* SiSeS [Ima2, #46], at 600 kelvin: r2SCAN+rVV10 median phonon MFP for thermal transport 6.9 nm, v_median of heat-carrying phonons 3.2 km/s, median τ_ph (heat carriers) 2.0 ps